First-principles data

NaCrCl$_4$ (C2/c, No. 15) by r2SCAN+U+rVV10 => paramagnetic Curie–Weiss temperature 45 K
ScInSn (P21/c) by r2SCAN meta-GGA => real permittivity ε′ at 633 nm -2.7, absorptive part ε$_2$ of the complex permittivity for 633 nm light 32
P6/mmm ThNi2(0001) on P-3m1 SrMg2N2(0001) by r2SCAN+rVV10 with HSE06 band edges (remark: this method failed a lab check: a barrier's change between two metals on one substrate) => n-type barrier height 1.30 eV, p-type barrier height 1.64 eV
Sb(0001)/Ta-terminated tungsten carbide-type TaN(10−11) interface by r2SCAN+rVV10 => interface separation energy 1.95 J/m², work of adhesion (capped at twice the metal surface energy) 0.60 J/m², contact angle (CA) 0 °, metal–substrate distance 2.59 Å